Formula, Symmetry, Case, Theory, Remark, Result
PbSrCs2Cl6, Fm-3m, on the lattice of Cs2SrCdCl6, DFT-HSE06, -, calculated lowest direct bandgap 5.191 eV
Rb6O, Cmmm, -, optB86b-vdW, -, net magnetic moment μ 0.00 Bohr magnetons per atom
amorphous 29.9Bi2O3·51.9WO3·18.2TeO2, -, -, r2SCAN+rVV10, a learned potential made the glass, phonon heat capacity C_v(500 K) in the harmonic approximation 0.318 J/(g K); phonon heat capacity C_v(600 K) in the harmonic approximation 0.328 J/(g K)
platinum monosulfide (PtS), P42/m, -1.5% uniaxial strain along [110], DFT-PBEsol, -, minimum optical phonon frequency ω_min at the Γ point (imaginary modes negative) 70.33 cm⁻¹
a-Ta0.9Zr0.1O2.45/GaN, -, -, r2SCAN with hybrid band edges, a learned potential made the glass; this method failed a lab check: barrier for electrons, conduction-band offset ΔE_c (barrier for electrons) 1.199 eV
PdNi5Fe6, Cmmm, -, DFT-r2SCAN, -, shortest Ni–Ni distance 2.48 Å; minimum Fe–Ni interatomic distance 2.49 Å; minimum Ni–Pd interatomic distance 2.57 Å
MnNa3Rb3Br8, R-3m, -, r2SCAN+U+rVV10, -, hull distance 43 meV per atom; density ρ 3.42 g/cm³
UMnCsS3, Cmcm, -, r2SCAN+rVV10, -, centre of gravity of the occupied U 5f states with respect to the Fermi energy -0.88 eV; number of electrons in occupied 3p states per S atom 4.7; centre of gravity of the occupied S 3p states with respect to the Fermi energy -3.94 eV
Mg5In2Al, I4/mmm, -, DFT-r2SCAN, -, mean Bader effective charge Q_B of Mg 1.28 e; mean Bader effective charge Q_B of In -1.30 e; mean Bader effective charge Q_B of Al -3.80 e
Zr4GeSi, I422, -, DFT-PBEsol, -, "product of resistivity and electron mean free path in the ab plane 25.34 10⁻¹⁶ Ω m²; bulk resistivity × MFP, c direction 12.24 10⁻¹⁶ Ω m²; ν (Hill average) 0.219; longitudinal wave velocity of the polycrystalline aggregate 6.138 km/s; transverse wave speed c_T in a polycrystalline solid 3.682 km/s; Θ_D (elastic) 453.3 K"
V4Mo2Ru3, P-3m1, -, DFT-r2SCAN, -, interband imaginary permittivity ε″ at 0.5 eV 87; interband imaginary permittivity ε″ at 0.75 eV 84; interband imaginary permittivity ε″ at 1 eV 75; interband imaginary permittivity ε″ at 1.25 eV 56; interband imaginary permittivity ε″ at 1.5 eV 44; interband imaginary permittivity ε″ at 2 eV 36
MgAuF6, C2/c, -, DFT-r2SCAN, -, electron effective mass for density of states calculations 6.9 m0; effective density of states in the conduction band at room temperature 4.5e+20 cm^-3; spacing of the two lowest conduction bands in the spin channel of the CBM 0.17 eV; hole mass 47 m0; density of states effective mass of holes 21 m0; effective density of states for holes at room temperature 2.4e+21 cm^-3